DFT results

| Formula | Symmetry | Theory | Result |
|---|---|---|---|
| V2TaHf3 | P4mm, No. 99 | HSEsol | cell volume (Z = 1) 109.7 Å³ |
| ZrGeO4 | I41/a, No. 88 | PBEsol | cell volume 249.8 Å³; number of atoms in the cell 24 |
| NbAuAl | I4mm | WC | cell volume 98.22 Å³; number of atoms in the cell 6 |
| CdBaLi8 | R-3m, No. 166 | r2SCAN | cell volume (hexagonal axes, Z = 3) 759.3 Å³; volume per atom 25.31 Å³ |